Computed values

| Compound | Symmetry | Method | Result |
|---|---|---|---|
| YCu | P6_3/mmc | HSE06 | unit cell volume (4 atoms) 92.54 Å³ |
| Ga11RuSe30 | P1 | r2SCAN+rVV10 | unit cell volume (42 atoms) 1047 Å³ |